Calculations on Li2PdSi in F-43m with r2SCAN, harmonic yield a ratio of the frequencies just above and just below the lowest phonon gap in r2SCAN (1 for a gapless spectrum) of 1.45, a zero-point energy (ZPE) calculated with r2SCAN of 51.2 meV atom⁻¹ and a phonon entropy at 298 K calculated with r2SCAN of 95.6 J/(mol K).
Calculations on Y3Mg3Ni2 in C2/m with DFT-r2SCAN yield a formation energy relative to the convex hull of 56 meV atom⁻¹, a cohesive energy Ec of 3.54 eV atom⁻¹, a density of states at the Fermi level of 0.80 per eV per atom, a γ_band of 15.12 mJ/(mol K²) and a D_calc of 4.14 g/cm³.
Calculations on Mo5Ge3C in P63/mcm with DFT-r2SCAN yield an isochoric heat capacity CV at T = 50 K of 40.5 J/(mol K), an isochoric heat capacity CV at T = 100 K of 115.2 J/(mol K), an isochoric heat capacity CV at T = 200 K of 178.2 J/(mol K), an isochoric heat capacity CV at T = 298 K of 199.8 J/(mol K), an isochoric heat capacity CV at T = 600 K of 217.8 J/(mol K) and an isochoric heat capacity CV at T = 1000 K of 222.3 J/(mol K).
Calculations on CaLa4P5 in Immm with r2SCAN+rVV10 yield a formation energy relative to the convex hull of 84 meV atom⁻¹, a cohesive energy Ec of 5.32 eV atom⁻¹, a density of states at the Fermi level of 0.67 per eV per atom, a γ_band of 15.7 mJ/(mol K²) and a D_calc of 4.58 g/cm³.
Calculations on CuZnW2O8 in P1 with r2SCAN+U, quasi-harmonic to first order, at constant pressure, with the electrons' part, if any yield an isobaric heat capacity Cp at 300 K from r2SCAN with a Hubbard U correction of 224 J/(mol K).
With r2SCAN+rVV10, we obtain for Ba8RhAg2 in C2/m a formation energy relative to the convex hull of 43 meV atom⁻¹, a cohesive energy Ec of 2.86 eV atom⁻¹, a density of states at the Fermi level of 0.70 per eV per atom, a γ_band of 18.0 mJ/(mol K²) and a D_calc of 4.32 g/cm³.
With DFT-r2SCAN, we obtain for rorisite (CaClF) a 50 K vibrational entropy of 4.8 J/(mol K), a 100 K vibrational entropy of 21.9 J/(mol K), a 200 K vibrational entropy of 57.0 J/(mol K), a 298 K vibrational entropy of 83.1 J/(mol K), a 600 K vibrational entropy of 132.6 J/(mol K) and a 1000 K vibrational entropy of 170.4 J/(mol K).
In the lab, Ni3B (Pnma) shows a band gap of 0 eV (a metal, no gap) and a Sommerfeld coefficient of 11.2 mJ/(mol K²) (single crystal). With r2SCAN+DMFT at 600 K with a fixed double counting, paramagnetic, we obtain for Ni3B in Pnma a paramagnetic DMFT band gap of 0.0 eV, a correlation-induced mass enhancement calculated with DMFT of 1.39, a Sommerfeld constant per formula unit calculated within DMFT of 7.2 mJ/(mol K²), a highest DMFT-calculated instantaneous local moment along the quantization axis of 1.01 μ_B and a maximum persistent local magnetic moment along one axis in the paramagnetic state (DMFT) of 0.08 μ_B.
Calculations on HfTa3Fe8 in R3m with DFT-r2SCAN yield a formation energy relative to the convex hull of 10 meV atom⁻¹, a cohesive energy Ec of 5.75 eV atom⁻¹, a density of states at the Fermi level of 0.86 per eV per atom, a γ_band of 24.4 mJ/(mol K²), a D_calc of 11.83 g/cm³ and a formation energy with SOC of -0.121 eV atom⁻¹.
As measured, LuCu2Si2 (I4/mmm) has a Sommerfeld coefficient of 2.3 mJ/(mol K²) (polycrystal, low-temperature specific heat). With DFT-r2SCAN, we obtain for LuCu2Si2 in I4/mmm a formation energy relative to the convex hull of 0.0 meV atom⁻¹, a cohesive energy Ec of 4.86 eV atom⁻¹, a density of states at the Fermi level of 0.19 per eV per atom, a γ_band of 2.25 mJ/(mol K²) and a D_calc of 7.92 g/cm³.
Experiment gives ScN (Fm-3m) a linear thermal expansion coefficient of 8.4 10⁻⁶/K (face-centred cubic, 293 to 1343 K), a heat capacity of 37.1 J/(mol K) (298.15 K) and a standard entropy of 29.7 J/(mol K) (298.15 K). With DFT (LDA), we obtain for rock-salt ScN a mean linear expansion coefficient α at 300 K of 7.045 ppm/K, a mode-averaged Grüneisen parameter at T = 300 K of 1.704, a constant-pressure heat capacity at 300 K of 37.56 J/(mol K) and a third-law entropy at 298.15 K of 28.72 J/(mol K).
Calculations on CdBeO2 in Pca21 with PET-MAD, harmonic, on a structure that the potential relaxed and DFT didn't yield a first phononic band gap edge ratio from a machine-learned interatomic potential (upper/lower, 1 when there is no gap) of 1, a ZPE (MLIP) of 78.0 meV atom⁻¹ and a vibrational entropy at 298 K from a machine-learning potential of 69.6 J/(mol K).
With DFT-r2SCAN, we obtain for Zr4TcZn3 in P4/mmm a formation energy relative to the convex hull of 1 meV atom⁻¹, a cohesive energy Ec of 4.56 eV atom⁻¹, a density of states at the Fermi level of 0.45 per eV per atom, a γ_band of 8.48 mJ/(mol K²) and a D_calc of 7.49 g/cm³.
With r2SCAN+rVV10, we obtain for a-Al0.5Mg0.4Si0.1O1.35 (remark: a learned potential made the glass) a vibrational entropy at 300 K of 1.74 k_B per atom and a zero point energy EZP of 86.7 meV atom⁻¹.
With DFT-r2SCAN, we obtain for AuSn4 with 1 of 4 Au atoms replaced by Fe a ΔV/V on formation from the elements of -1.55 %, a heat of formation (ΔH_form) of -0.0337 eV/atom and an energy above competing phases of 0.044 eV/atom.
When Fe (Im-3m) at ambient pressure is measured, the Grüneisen parameter is 1.66 (adiabatic decompression) and the standard entropy is 27.15 J/(mol K) (298 K, heat capacity). When Fe (bcc, Im-3m) at ambient pressure is measured, the linear thermal expansion coefficient is 12 10⁻⁶/K (298 K). When Fe (α, bcc, Im-3m) at ambient pressure is measured, the heat capacity is 25.1 J/(mol K) (298 K). With DFT-PBEsol, we obtain for Fe in Fm-3m (at 7.5 GPa) (remark: doubtful) a mean linear expansion coefficient α at 300 K of 7.604 ppm/K, a mode-averaged Grüneisen parameter at T = 300 K of 1.997, a constant-pressure heat capacity at 300 K of 23.85 J/(mol K) and a third-law entropy at 298.15 K of 24.90 J/(mol K).
Calculations on Ba2NiAg3Si2 in P3m1 with PBEsol+DMFT yield a Sommerfeld coefficient γ of 9.288 mJ/(mol K²).
Calculations on RbCu4S3 in P4/mmm with PET-OMAD-S (machine-learned potential) yield a lowest zone-centre optic mode frequency (negative when imaginary) of 55.19 cm^-1, a mean linear expansion coefficient α at 300 K of 33.38 ppm/K, a mode-averaged Grüneisen parameter at T = 300 K of 2.137, a constant-pressure heat capacity at 300 K of 200.96 J/(mol K) and a third-law entropy at 298.15 K of 320.24 J/(mol K).
With PET-OMAD, anharmonic (SCPH), at 300 K, on a structure that the potential relaxed and DFT didn't, we obtain for SrAs in P-62m (temperature: 300) an equilibrium volume at 300 K (SCPH, MLIP) of 30.29 Å³ per atom and a vibrational entropy at 300 K from SCPH with a machine-learning potential of 80.8 J/(mol K).
With r2SCAN, quasi-harmonic to first order, at constant pressure, with the electrons' part, if any, we obtain for V6SiC3 in P21/m a constant-pressure heat capacity Cp at 300 K computed with the r2SCAN functional of 195 J/(mol K).
With DFT-r2SCAN, we obtain for MgHfB4 in Immm a formation energy relative to the convex hull of 55 meV atom⁻¹, a cohesive energy Ec of 6.04 eV atom⁻¹, a density of states at the Fermi level of 0.19 per eV per atom, a γ_band of 2.76 mJ/(mol K²), a D_calc of 6.96 g/cm³ and a formation energy with SOC of -0.571 eV atom⁻¹.
Calculations on Mn3Fe6CoNi5 in Cm with PBEsol+DMFT yield a Sommerfeld coefficient γ of 147.77 mJ/(mol K²).
Calculations on Cu5Sn4 with Zn on 3 of 15 Cu sites with DFT-r2SCAN yield a ΔV/V on formation from the elements of -4.39 %, a heat of formation (ΔH_form) of -0.0085 eV/atom and an energy above competing phases of 0.0529 eV/atom.
With DFT-r2SCAN, we obtain for Cs2SnAs2O6 in P-3m1 an isochoric heat capacity CV at T = 50 K of 63 J/(mol K), an isochoric heat capacity CV at T = 100 K of 120 J/(mol K), an isochoric heat capacity CV at T = 200 K of 186 J/(mol K), an isochoric heat capacity CV at T = 298 K of 221 J/(mol K), an isochoric heat capacity CV at T = 600 K of 257 J/(mol K) and an isochoric heat capacity CV at T = 1000 K of 268 J/(mol K).